First-principles data

formula & symmetry & method & result \\
\hline
Ba$_{2}$AgZn$_{3}$In$_{4}$ & P$\bar{4}$m2 & r2SCAN meta-GGA & volume of the unit cell 259.0 Å³; number of formula units Z 1 \\
BiHg$_{3}$SeS$_{3}$Br & P2$_{1}$3 & r2SCAN+rVV10 & unit cell volume 1051 Å³; number of formula units Z 4 \\
ZrTa$_{3}$Si$_{4}$Te$_{4}$ & I4mm & r2SCAN+D3(BJ)-ATM+SOC & unit cell volume 514.7 Å³; number of formula units Z 2 \\
HK$_2$RbTe & P4/mmm, #123 & r2SCAN meta-GGA & unit cell volume 161.0 Å³; number of atoms in the cell 5; volume per atom 32.20 Å³ \\
Li$_{4}$ZrO$_{4}$ (lithium orthozirconate) & P$\bar{4}$3m & r2SCANh & volume of the unit cell 91.89 Å³; number of atoms in the cell 9 \\
YPt$_{2}$Al & P6$_{3}$/mmc & r2SCAN meta-GGA & cell volume (16 atoms) 301.6 Å³; volume per atom 18.85 Å³ \\
L12 PdAu3 & Pm-3m & PET-MAD-S 1.6 (machine-learned potential) & cell volume V (4 atoms) 68.31 Å³ \\
ZnGaON & Pmc2$_{1}$ & HSE06 hybrid DFT & cell volume V 94.08 Å³; number of formula units Z 2 \\